Calculated properties

Q: What does DFT (r2SCAN) give for La4CuIn12 (space group Im-3m)?
A: The interband contribution to ε2 at 3 eV is 8.6 and the interband contribution to ε2 at 5 eV is 8.0.

Task: estimate the DFT (r2SCAN) result for Sc3Ir7P4 (space group C2/m).
Answer: interband contribution to ε2 at 3 eV 17 and interband contribution to ε2 at 5 eV 11

Q: What does r²SCAN+rVV10 give for Ca2PdIn (space group No. 160)?
A: The interband contribution to ε2 at 3 eV is 6.8 and the interband contribution to ε2 at 5 eV is 4.3.

Task: estimate the DFT (r2SCAN) result for ScAu2 (space group I4/mmm).
Answer: interband contribution to ε2 at 3 eV 9.6 and interband contribution to ε2 at 5 eV 11

Task: estimate the DFT (r2SCAN) result for Pd2As (space group No. 36).
Answer: interband contribution to ε2 at 0.5 eV 89, interband contribution to ε2 at 0.75 eV 57, interband contribution to ε2 at 1 eV 43, interband contribution to ε2 at 1.25 eV 40, interband contribution to ε2 at 1.5 eV 30 and interband contribution to ε2 at 2 eV 20

Task: estimate the DFT (r2SCAN) result for Ag2MgTeS4 (space group No. 74).
Answer: interband contribution to ε2 at 0.5 eV 0.89, interband contribution to ε2 at 0.75 eV 4.6, interband contribution to ε2 at 1 eV 12, interband contribution to ε2 at 1.25 eV 14, interband contribution to ε2 at 1.5 eV 20 and interband contribution to ε2 at 2 eV 19

Q: What does DFT (r2SCAN) give for Cu6In (space group No. 148)?
A: The interband contribution to ε2 at 0.5 eV is 98, the interband contribution to ε2 at 0.75 eV is 28, the interband contribution to ε2 at 1 eV is 16, the interband contribution to ε2 at 1.25 eV is 9.4, the interband contribution to ε2 at 1.5 eV is 5.7 and the interband contribution to ε2 at 2 eV is 5.5.

Task: estimate the r²SCAN+rVV10 result for Sr3Ir2Sb4 (space group No. 12).
Answer: interband contribution to ε2 at 0.5 eV 29, interband contribution to ε2 at 0.75 eV 29, interband contribution to ε2 at 1 eV 28, interband contribution to ε2 at 1.25 eV 21, interband contribution to ε2 at 1.5 eV 17 and interband contribution to ε2 at 2 eV 12

Task: estimate the DFT (r2SCAN) result for Y4GeAs2S (space group No. 10).
Answer: interband contribution to ε2 at 0.5 eV 18, interband contribution to ε2 at 0.75 eV 17, interband contribution to ε2 at 1 eV 13, interband contribution to ε2 at 1.25 eV 11, interband contribution to ε2 at 1.5 eV 10 and interband contribution to ε2 at 2 eV 8.9

Q: What does DFT (r2SCAN) give for Er4YAl15 (space group No. 166)?
A: The interband contribution to ε2 at 3 eV is 21 and the interband contribution to ε2 at 5 eV is 7.6.

Task: estimate the DFT (r2SCAN) result for V6Mo5Si (space group No. 71).
Answer: interband contribution to ε2 at 3 eV 26 and interband contribution to ε2 at 5 eV 15

Task: estimate the DFT (r2SCAN) result for Ca3Mg2Rh (space group No. 15).
Answer: interband contribution to ε2 at 3 eV 5.4 and interband contribution to ε2 at 5 eV 2.9